1. monoclinic Hf2TiSe6 [No. 12]: rev-vdW-DF2 unit-cell volume (18 atoms) 427.9 Å³
2. Ir4Pd [C2/m]: PET-OMat-S (machine-learned potential) unit-cell volume 146.5 Å³, number of atoms in the cell 10
3. tetragonal RhPt4Al5 [No. 83]: MACE-MPA-0 (machine-learned potential) (remark: doubtful: it relaxed to a cell whose proportions differ from the given one's by over 8%) unit-cell volume (10 atoms) 143.5 Å³
4. HfS2 [P42/nmc]: PET-OMat-S (machine-learned potential) unit-cell volume 123.7 Å³, number of formula units Z 2
5. 3R β-indium(III) selenide: r2SCAN+D3(BJ) unit-cell volume (hexagonal axes) 381.8 Å³, number of atoms in the cell 15, volume per atom 25.45 Å³
6. trigonal LiTbRh2P2 [No. 164]: r2SCAN meta-GGA unit-cell volume 90.78 Å³, number of formula units Z 1
7. triclinic Ge2Te3 [No. 1]: r2SCAN+D4 unit-cell volume 719.8 Å³, number of formula units Z 4
8. monoclinic Mn9Se8Br2 [No. 3]: r2SCAN+rVV10 unit-cell volume 482.6 Å³, number of atoms in the cell 19
9. tetragonal magnesium metagermanate (MgGeO3) [No. 99]: PBE+D3(BJ) unit-cell volume 57.09 Å³, number of formula units Z 1, volume per atom 11.42 Å³
10. monoclinic Na3TiF6 [No. 14]: r2SCAN+U unit-cell volume (20 atoms) 252.2 Å³
11. orthorhombic MgHg2Zn2S5 [No. 20]: SOGGA unit-cell volume 880.6 Å³, number of atoms in the cell 40
12. tetragonal LiGaSiO4 [No. 82]: r2SCAN meta-GGA unit-cell volume (14 atoms) 165.3 Å³, volume per atom 11.81 Å³